First-principles data

r2SCAN gives Ga₃ScO₆ (space group #187) a volume of the conventional unit cell (Z = 1) of 109.6 Å³.
LAK predicts that AuAg2Zn (space group I-4m2) has a unit cell volume of 145.1 Å³, a number of formula units Z of 2 and a volume per atom of 18.13 Å³.
r2SCAN gives Zr3CP (space group Cmcm) a cell volume V of 333.4 Å³, a number of formula units Z of 4 and a volume per atom of 16.67 Å³.
r2SCAN gives Pt₃CuO₆ (space group #65) a conventional cell volume of 223.6 Å³, a number of formula units Z of 2 and a volume per atom of 11.18 Å³.
r2SCAN predicts that Co₃ThY (space group #71) has a unit cell volume (20 atoms) of 403.4 Å³.
r2SCAN+rVV10 predicts that Bi₂Ra₂O₇ (space group #74) has a unit cell volume (44 atoms) of 744.5 Å³ and a volume per atom of 16.92 Å³.
r2SCAN gives AuPd₁₄Ni (space group #38) a unit cell volume (32 atoms) of 478.4 Å³.
r2SCAN gives BiLi₂Na (space group #225) a unit cell volume of 337.0 Å³ and a number of atoms in the cell of 16.